crystal; space group; case; theory; remark; result
RhIrZnSi; F-43m; -; r2SCAN; -; "unscreened plasma energy of free electrons 5.13 eV; lowest plasmon 20.26 eV; sunlight absorbed by an opaque piece 47 %; daylight through a 10 nm film 28 %; mean interband ε2 from 800 to 2500 nm 21"
Zr₃Pd₄Bi₂Sb₂; I-42m; T/K = 300; r2SCAN; -; "lattice thermal conductivity 6.3 W/(m K); isotopically pure lattice thermal conductivity 6.3 W/(m K); lattice thermal conductivity in 100 nm grains 3.0 W/(m K); lattice thermal diffusivity 3.7 mm²/s; isochoric heat capacity 1.69 MJ/(m³ K); heat capacity weighted anharmonic linewidth percent of frequency 0.64"
InS; I4/mmm; -; HSE06 + spin-orbit coupling; -; "undoped Seebeck coefficient with scattering by density of states (300 K) 216 μV/K; undoped Seebeck coefficient with scattering by density of states (600 K) 52 μV/K; undoped Seebeck coefficient with scattering by density of states (900 K) -17 μV/K"
CrSn₂F₆; P-1; -; r²SCAN+U+rVV10; -; electron effective mass 1.30 m_e
Cu₂HgI₄; P-42m; -; r²SCAN+rVV10; -; "electrons per atom (filled shells, Cu 3d) 9.9; band centre from the valence band top (filled shells, Cu 3d) -1.39 eV; electrons per atom (filled shells, Hg 5d) 10; band centre from the valence band top (filled shells, Hg 5d) -7.25 eV; electrons per atom (filled shells, I 5p) 5.4; band centre from the valence band top (filled shells, I 5p) -3.14 eV"
NaMgTeI; P3m1; -; r²SCAN+rVV10; -; "hole mass (in the ab plane) 0.79 m_e; hole mass (along c) 9.9 m_e"
K₅CmMo₄O₁₆; P2/m; -; r2SCAN; -; computed band gap 3.60 eV
Mg(ClO3)2·2H2O; P21/c; -; r²SCAN+rVV10 shifted to the HSE06 gap; -; "refractive index at long wavelengths 1.61; electronic permittivity 2.60; refractive index at 589 nm 1.63; birefringence at long wavelengths 0.148; birefringence at 589 nm 0.155; Abbe number 61"
Zr2Sn3Se10; C2/m; sheet, 1 layer; r²SCAN+D3(BJ); -; cleavage energy 0.32 J/m2
Sc₃Ru₃GeP₂; P-62m; (11-21) surface, terminated by RuGe over Sc; r2SCAN; -; work function 4.18 eV
NbFe₄Pd; F-43m; -; r2SCAN; -; volume 13.2 Å³/atom
BaTm2NiO5; Immm; -; r²SCAN+U; 4f levels left out; "energy above hull 17 meV/atom; density 8.58 g/cm³; net moment without 4f moments 0.00 μB per formula unit"
Sc3In2Al3N8; P3m1; neutral N vacancy (next to 3 Al and 1 In), 48-atom cell; r²SCAN+rVV10; -; "net spin moment of the cell 0.977 μB; largest spin moment on one atom 0.049 μB"
Cu₂CdF₈; I422; -; r²SCAN shifted to the HSE06 gap; -; "refractive index at long wavelengths 1.71; electronic permittivity 2.93; refractive index at 589 nm 1.77; birefringence at long wavelengths 0.145; birefringence at 589 nm 0.163; Abbe number 18"
RbSbTe2; R-3m; -; HSE06 with spin-orbit coupling; -; "excess of the least direct gap over the band gap by HSE06 with spin-orbit coupling 0.42 eV; narrowing of HSE06's band gap by spin-orbit coupling 0.19 eV"
FeCr(PO₄)₂; P2₁/m; -; r²SCAN+U; -; "shear modulus 61.4 GPa; Young's modulus 145 GPa; Poisson ratio 0.18; density 3.73 g/cm³; hydrostatic bulk modulus 75.6 GPa; universal anisotropy index 0.20"
TbH2Br; R-3m; holes; r²SCAN + spin-orbit coupling; -; "highest power factor over relaxation time (300 K) 5.5 ×10¹⁰ W/(m K² s); highest power factor over relaxation time (600 K) 11 ×10¹⁰ W/(m K² s); highest power factor over relaxation time (900 K) 15 ×10¹⁰ W/(m K² s)"
HfMnGa5; P4/mmm; -; r²SCAN + spin-orbit coupling; -; "magnetic anisotropy constant -1.34 MJ/m³; magnetic anisotropy energy -0.96 meV per magnetic atom"
UTiF7; P21; -; r²SCAN+U; -; "electrons per atom (filled shells, F 2p) 5.5; band centre from the valence band top (filled shells, F 2p) -5.68 eV"
amorphous La59Hf41 oxynitride with 28% N; -; -; r²SCAN+rVV10; a learned potential made the glass; "harmonic heat capacity (100 K) 0.141 J/(g K); harmonic heat capacity (150 K) 0.198 J/(g K); harmonic heat capacity (200 K) 0.238 J/(g K); harmonic heat capacity (250 K) 0.266 J/(g K); harmonic heat capacity (300 K) 0.285 J/(g K); harmonic heat capacity (400 K) 0.309 J/(g K)"
Nb₂VMn₃; P4/mmm; +1% (110) biaxial strain; PBEsol; -; lowest optical phonon at the zone centre (negative if imaginary) 96.93 cm⁻¹
MnAu₅Cu₆; Immm; (001) surface, 11.8 Å thick; r2SCAN; -; magnetic moment 0.36 μB/atom
BaZnInSn; R3m; -; HSE06; doubtful: it includes the strain energy of another functional's geometry; formation energy -0.35 eV/atom
Ag₉GaS₆; P1; -; r2SCAN; -; "energy above hull 0.0 meV/atom; cohesive energy 3.15 eV/atom; density 6.49 g/cm³"
Sr12Zn2Co6O25; C2/m; -; HSE06; -; computed band gap 1.42 eV
TlSr₂FeO₅; Cmc2₁; -; r²SCAN+U shifted to the HSE06 gap; -; "refractive index at 589 nm (along a) 2.25; refractive index at 589 nm (along b) 2.15; refractive index at 589 nm (along c) 2.19"
Zr₂TiAg; P4/mmm; -; r2SCAN; -; lowest optical phonon at the zone centre (negative if imaginary) 101.5 cm⁻¹
Mn₄RhPd₃; Pmmm; -; r2SCAN; -; largest spin moment within a sphere 4.12 μB
Ru5PdAl6; Immm; -; r2SCAN; -; "reflectance (450 nm) 41 %; reflectance (550 nm) 37 %; reflectance (633 nm) 34 %; reflectance (650 nm) 36 %"
Ag₆Au₅; C2/m; -; r2SCAN; -; states at Fermi level with spin-orbit coupling 0.26 per eV per atom
delafossite AgInO₂; -; Re_In, 1/7 substitution; LDA; doubtful: it includes the strain energy of another functional's geometry; substitution energy 2.46 eV
Ti₄MoRu₃; P4/mmm; -; vdW-DF-C09; doubtful: it includes the strain energy of another functional's geometry; formation energy -0.61 eV/atom